Simulation summary

Compound; Space group; Method; Result
Pd5CdAs; P4/mmm, tetragonal; rVV10; volume of the conventional unit cell (Z = 1) 119.6 Å³
scheelite-type YVO4; I41/a; PET-OMat-S (machine-learned potential); volume of the conventional unit cell (24 atoms) 292.3 Å³